Formula & Symmetry & Theory & Result \\
\hline
NiBi & Pmma & r2SCAN+rVV10 & unit cell volume 156.3 Å³; number of formula units Z 4 \\
NaV$_2$O$_4$ & C2/c & HSE06+D3 & unit cell volume 314.2 Å³; number of formula units Z 4 \\
In3Ga2AlAs6 & P3m1 & GFN1-xTB (tight binding) & unit cell volume 300.1 Å³; number of atoms in the cell 12 \\
Ba3NaTa4Ir4 & I4mm & PET-MAD-S 1.6 (machine-learned potential) & unit cell volume (24 atoms) 652.5 Å³ \\